First-principles data

formula & space group & method & reflectance (λ = 450 nm) [%] & reflectance (λ = 550 nm) [%] & reflectance (λ = 633 nm) [%] & reflectance (λ = 650 nm) [%] \\
\hline
ZrNiSiP & P4/nmm, #129 & r²SCAN & 47 & 46 & 53 & 54 \\
Ba₃In₄Al₂ & C2/m, #12 & r²SCAN & 47 & 35 & 28 & 31 \\
Cu₂Zn₈Al & C2/m, #12 & r²SCAN & 78 & 84 & 86 & 86 \\
Y₈Sn₃AsTe₄ & R-3m, #166 & r²SCAN+rVV10 & 34 & 37 & 38 & 38 \\